Simulation summary

Rb2NaAsF6 (Fm-3m) was studied in r2SCAN, where its shortest As–F bond length equals 2.06 Å, its shortest Na–F bond length equals 2.26 Å and its shortest Rb–F bond length equals 3.05 Å. RbBa(CO$_{3}$)F (P-6m2, No. 187) was studied in r2SCAN, where its shortest C–O bond length equals 1.29 Å, its shortest Ba–F bond length equals 2.53 Å and its shortest Rb–O bond length equals 3.16 Å. Within r²SCAN+rVV10, Cs$_{6}$ZnBr$_{8}$ (R-3, No. 148) is found to have a shortest Zn–Br bond length of 2.68 Å and a shortest Cs–Br bond length of 3.52 Å. SrAg$_{2}$Br$_{4}$ (C2/m, No. 12) was studied in r²SCAN+rVV10, where its shortest Ag–Br bond length equals 2.64 Å and its shortest Sr–Br bond length equals 3.03 Å.